DFT results

Formula; Space group; Functional; Volume of the unit cell (Z = 2) [Å³]
Ag3ZnIn; #2; DFT-r2SCAN; 177.3